Calculated properties

We ran r²SCAN on Heusler MgNi2In and found that its ħΩ_p is 6.6 eV, its square root of the mean-square Fermi velocity is 0.66 ×10⁶ m/s, its ω_log is 13 meV, its λ-weighted rms phonon frequency √⟨ω²⟩ is 16 meV, its λ⟨(ħω)²⟩ is 66 meV² and its phonon energy at which the cumulative electron-phonon coupling λ(ω) reaches half its total is 14 meV.

When Y8C3NS4 (R-3m) is calculated with r²SCAN, the ħΩ_p is 3.1 eV, the square root of the mean-square Fermi velocity is 0.71 ×10⁶ m/s, the DOS at EF summed over both spin channels is 0.14 per eV per atom, the electron-phonon coupling strength is 0.19, the transport EPC parameter is 0.23 and the phonon energy at 50% of the integrated transport EPC strength λtr is 32 meV.

We ran r²SCAN on YRuSi (Pnma) and found that its ħΩ_p is 3.0 eV, its square root of the mean-square Fermi velocity is 0.27 ×10⁶ m/s, its ω_log is 18 meV, its λ-weighted rms phonon frequency √⟨ω²⟩ is 22 meV, its λ⟨(ħω)²⟩ is 280 meV² and its phonon energy at which the cumulative electron-phonon coupling λ(ω) reaches half its total is 18 meV.

We ran PBEsol+SOC on Pd5Au2In (I4/mmm) and found that its plasma frequency along the a axis is 4.1 eV and its ωp (E ∥ c) is 2.9 eV.

We ran r²SCAN on Ti8ON4 (P-4m2) and found that its ħΩ_p is 2.9 eV, its square root of the mean-square Fermi velocity is 0.25 ×10⁶ m/s, its ω_log is 24 meV, its λ-weighted rms phonon frequency √⟨ω²⟩ is 34 meV, its λ⟨(ħω)²⟩ is 810 meV² and its phonon energy at which the cumulative electron-phonon coupling λ(ω) reaches half its total is 25 meV.

When AlB2-type TaB2 is calculated with r²SCAN, the plasma frequency along the a axis is 9.2 eV and the ωp (E ∥ c) is 9.6 eV.

We ran r²SCAN on BaPtSn (P213) and found that its ħΩ_p is 2.2 eV, its square root of the mean-square Fermi velocity is 0.54 ×10⁶ m/s, its ω_log is 8.2 meV, its λ-weighted rms phonon frequency √⟨ω²⟩ is 11 meV, its λ⟨(ħω)²⟩ is 20 meV² and its phonon energy at which the cumulative electron-phonon coupling λ(ω) reaches half its total is 8.7 meV.

We ran PBEsol on TiBe2 (Fd-3m) and found that its majority-spin plasma energy is 2.3 eV, its majority-spin DOS at EF is 0.26 per eV per atom, its majority-spin electron–phonon coupling constant λ is 0.39, its transport e-ph coupling strength of majority-spin electrons is 0.43, its spin-resolved plasma frequency (minority channel) is 2.4 eV and its Fermi-level DOS of minority-spin electrons is 0.21 per eV per atom.

When La3Ta2N6 (I4/mmm) is calculated with r²SCAN, the ħΩ_p is 2.8 eV, the square root of the mean-square Fermi velocity is 0.64 ×10⁶ m/s, the DOS at EF summed over both spin channels is 0.11 per eV per atom, the electron-phonon coupling strength is 0.38, the transport EPC parameter is 0.37 and the phonon energy at 50% of the integrated transport EPC strength λtr is 29 meV.

We ran PBEsol+SOC on D022 TaPd3 and found that its ħΩ_p is 4.4 eV, its square root of the mean-square Fermi velocity is 0.57 ×10⁶ m/s, its ω_log is 16 meV, its λ-weighted rms phonon frequency √⟨ω²⟩ is 18 meV, its λ⟨(ħω)²⟩ is 53 meV² and its phonon energy at which the cumulative electron-phonon coupling λ(ω) reaches half its total is 16 meV.

When Y5Ge4 (Cmce) is calculated with r²SCAN, the ħΩ_p is 2.2 eV, the square root of the mean-square Fermi velocity is 0.34 ×10⁶ m/s, the ω_log is 12 meV, the λ-weighted rms phonon frequency √⟨ω²⟩ is 14 meV, the λ⟨(ħω)²⟩ is 110 meV² and the phonon energy at which the cumulative electron-phonon coupling λ(ω) reaches half its total is 14 meV.

When pyrite-type PdSe2 is calculated with r²SCAN, the ħΩ_p is 3.5 eV, the square root of the mean-square Fermi velocity is 0.39 ×10⁶ m/s, the ω_log is 12 meV, the λ-weighted rms phonon frequency √⟨ω²⟩ is 15 meV, the λ⟨(ħω)²⟩ is 190 meV² and the phonon energy at which the cumulative electron-phonon coupling λ(ω) reaches half its total is 12 meV.

We ran r²SCAN on SrY2Se3 (P-3m1) and found that its ħΩ_p is 3.1 eV, its square root of the mean-square Fermi velocity is 0.51 ×10⁶ m/s, its DOS at EF summed over both spin channels is 0.36 per eV per atom, its electron-phonon coupling strength is 0.48, its transport EPC parameter is 0.62 and its phonon energy at 50% of the integrated transport EPC strength λtr is 11 meV.

We ran PBEsol+SOC on LaIrP (I41md) and found that its plasma frequency along the a axis is 3.0 eV and its ωp (E ∥ c) is 2.6 eV.

We ran PBEsol+SOC on Ir3Cu (R-3m) and found that its ħΩ_p is 6.8 eV, its square root of the mean-square Fermi velocity is 0.56 ×10⁶ m/s, its DOS at EF summed over both spin channels is 0.77 per eV per atom, its electron-phonon coupling strength is 0.32, its transport EPC parameter is 0.35 and its phonon energy at 50% of the integrated transport EPC strength λtr is 18 meV.

We ran r²SCAN on CaCd2 (P63/mmc) and found that its ħΩ_p is 4.3 eV, its square root of the mean-square Fermi velocity is 0.66 ×10⁶ m/s, its ω_log is 11 meV, its λ-weighted rms phonon frequency √⟨ω²⟩ is 12 meV, its λ⟨(ħω)²⟩ is 44 meV² and its phonon energy at which the cumulative electron-phonon coupling λ(ω) reaches half its total is 10 meV.